Crystal  Symmetry  Method  Result
K2BiPuSe4  P2/m  r²SCAN+rVV10  average QTAIM charge of K 0.80 e; average QTAIM charge of Bi 1.20 e; average QTAIM charge of Pu 1.74 e; average QTAIM charge of Se -1.13 e
orthorhombic CoSc$_2$Zr  Pnma, #62  r²SCAN  average QTAIM charge of Sc 1.26 e; average QTAIM charge of Zr 0.16 e; average QTAIM charge of Co -2.69 e
rhombohedral Ag$_{12}$Pd$_5$Sr$_2$  R-3m, #166  r²SCAN  average QTAIM charge of Sr 1.44 e; average QTAIM charge of Pd -0.29 e; average QTAIM charge of Ag -0.12 e
RbPbBr3  Cmcm  r²SCAN+rVV10  average QTAIM charge of Rb 0.85 e; average QTAIM charge of Pb 1.20 e; average QTAIM charge of Br -0.68 e
hexagonal B$_4$CrMg  P6/mmm, #191  r²SCAN  average QTAIM charge of Mg 1.68 e; average QTAIM charge of Cr 1.18 e; average QTAIM charge of B -0.71 e
NiPdSb6  C2/m  r²SCAN+rVV10  average QTAIM charge of Ni -0.24 e; average QTAIM charge of Pd -0.53 e; average QTAIM charge of Sb 0.13 e
K3InI4  Cmmm  r²SCAN+rVV10  average QTAIM charge of K 0.83 e; average QTAIM charge of In 0.64 e; average QTAIM charge of I -0.78 e
tetragonal CdF$_6$InLi  P4$_2$nm, #102  r²SCAN  average QTAIM charge of Li 0.93 e; average QTAIM charge of Cd 1.52 e; average QTAIM charge of In 2.20 e; average QTAIM charge of F -0.77 e
monoclinic As$_2$LaRh$_3$  C2/m, #12  r²SCAN  average QTAIM charge of La 1.60 e; average QTAIM charge of Rh -0.34 e; average QTAIM charge of As -0.29 e
orthorhombic Mn$_2$NbV  Pmma, #51  r²SCAN  average QTAIM charge of Nb 0.50 e; average QTAIM charge of V 0.59 e; average QTAIM charge of Mn -0.55 e
TiS5  Cmcm  r²SCAN+rVV10  average QTAIM charge of Ti 1.76 e; average QTAIM charge of S -0.35 e
Zn2MnWO6  P21/c  r²SCAN+U  average QTAIM charge of Zn 1.37 e; average QTAIM charge of Mn 1.59 e; average QTAIM charge of W 3.20 e; average QTAIM charge of O -1.26 e
triclinic C$_{20}$H$_{10}$CoN$_{12}$  P-1, #2  r²SCAN+rVV10  average QTAIM charge of Co 1.46 e; average QTAIM charge of C 0.40 e; average QTAIM charge of N -0.94 e; average QTAIM charge of H 0.17 e
CaAuSb  P63/mmc  r²SCAN  average QTAIM charge of Ca 1.47 e; average QTAIM charge of Au -0.93 e; average QTAIM charge of Sb -0.55 e
orthorhombic CoMgP  Pnma, #62  r²SCAN  average QTAIM charge of Mg 1.65 e; average QTAIM charge of Co -0.27 e; average QTAIM charge of P -1.38 e
Rh2IrO6  Pnnm  r²SCAN  average QTAIM charge of Rh 1.59 e; average QTAIM charge of Ir 1.96 e; average QTAIM charge of O -0.86 e
C8H2O3Br2  P-1  r²SCAN+rVV10  average QTAIM charge of C 0.39 e; average QTAIM charge of H 0.16 e; average QTAIM charge of O -1.17 e; average QTAIM charge of Br 0.01 e
Hf3Rh4As4  Pm  r²SCAN  average QTAIM charge of Hf 1.73 e; average QTAIM charge of Rh -0.66 e; average QTAIM charge of As -0.64 e
Hf2CoAs2  P63/mmc  r²SCAN  average QTAIM charge of Hf 1.66 e; average QTAIM charge of Co -0.50 e; average QTAIM charge of As -1.42 e
In2Te3  C2/m  r²SCAN+rVV10  average QTAIM charge of In 0.81 e; average QTAIM charge of Te -0.54 e
hexagonal FeNiTe$_3$  P-6c2, #188  r²SCAN  average QTAIM charge of Ni 0.12 e; average QTAIM charge of Fe 0.51 e; average QTAIM charge of Te -0.21 e
orthorhombic AlLaPtZn$_2$  Imm2, #44  r²SCAN  average QTAIM charge of La 1.59 e; average QTAIM charge of Pt -2.13 e; average QTAIM charge of Zn -0.35 e; average QTAIM charge of Al 1.24 e
Ag14AuTe  Amm2  r²SCAN  average QTAIM charge of Ag 0.03 e; average QTAIM charge of Au -0.39 e; average QTAIM charge of Te -0.01 e
monoclinic Cl$_6$MgNaPd  C2/c, #15  r²SCAN  average QTAIM charge of Na 0.90 e; average QTAIM charge of Mg 1.74 e; average QTAIM charge of Pd 0.98 e; average QTAIM charge of Cl -0.60 e
monoclinic CsMnS$_2$  C2/c, #15  r²SCAN+rVV10  average QTAIM charge of Cs 0.83 e; average QTAIM charge of Mn 1.18 e; average QTAIM charge of S -1.01 e
orthorhombic PPtSc$_2$  Amm2, #38  r²SCAN  average QTAIM charge of Sc 1.67 e; average QTAIM charge of Pt -1.82 e; average QTAIM charge of P -1.52 e
orthorhombic Ga$_6$InMg  Pmm2, #25  r²SCAN  average QTAIM charge of Mg 1.50 e; average QTAIM charge of In 0.23 e; average QTAIM charge of Ga -0.29 e
CrMn2Ru5  Cm  r²SCAN  average QTAIM charge of Cr 0.77 e; average QTAIM charge of Mn 0.60 e; average QTAIM charge of Ru -0.39 e
Sc3Hf3FeBi2  P-62m  r²SCAN  average QTAIM charge of Sc 1.41 e; average QTAIM charge of Hf 0.67 e; average QTAIM charge of Fe -2.54 e; average QTAIM charge of Bi -1.85 e
tetragonal MgNiRh$_2$  P4/mmm, #123  r²SCAN  average QTAIM charge of Mg 1.60 e; average QTAIM charge of Ni 0.12 e; average QTAIM charge of Rh -0.86 e
tetragonal ClF$_2$HgRb  P4/mmm, #123  r²SCAN  average QTAIM charge of Rb 0.90 e; average QTAIM charge of Hg 1.21 e; average QTAIM charge of Cl -0.62 e; average QTAIM charge of F -0.74 e
monoclinic MgNi$_2$O$_4$  Cm, #8  r²SCAN+U  average QTAIM charge of Mg 1.75 e; average QTAIM charge of Ni 1.46 e; average QTAIM charge of O -1.16 e